Simulation summary

rhombohedral Y$_4$Rh$_9$Si$_5$ (R$\bar{3}$m) was studied in r²SCAN, where its unit cell volume (hexagonal axes) equals 879.1 Å³ and its number of atoms in the cell equals 54.
Within EAM (force field), face-centered cubic aluminum is found to have a unit cell volume (4 atoms) of 66.44 Å³ and a volume per atom of 16.61 Å³.
hexagonal Rh$_3$Ir (P6$_3$/mmc) was studied in GGA-PBEsol, where its unit cell volume (Z = 2) equals 109.4 Å³ and its volume per atom equals 13.68 Å³.
Cd4MnTeSe4 (I-4) was studied in r²SCAN+rVV10, where its unit cell volume equals 575.2 Å³ and its number of atoms in the cell equals 20.